Crystal & Space group & Method & ΔH$_f$ [eV/atom] \\
\hline
Ge$_2$Li$_2$S$_3$ & C2/m & r2SCAN & -0.73 \\
CeWO4Cl & Pc & r²SCAN+rVV10 & -2.88 \\
Ba$_2$O$_5$Ta & Pnma & r2SCAN & -3.06 \\
BiInSe$_2$ & R3m & HSE06 & -0.37 \\